Calculated properties

Compound & Symmetry & Case & Functional & Seebeck coefficient at 600 K (doping 1e+18 per cm³) [μV/K] & Seebeck coefficient at 600 K (doping 1e+19 per cm³) [μV/K] & Seebeck coefficient at 600 K (doping 1e+20 per cm³) [μV/K] & Seebeck coefficient at 600 K (doping 1e+21 per cm³) [μV/K] \\
\hline
LaInOSe$_{2}$ & P4/nmm & holes in the valence band & HSE06 with spin–orbit coupling & 575 & 379 & 200 & 96 \\
zircon-type terbium arsenate & - & holes in the valence band & r²SCAN with spin–orbit coupling & 842 & 644 & 446 & 250 \\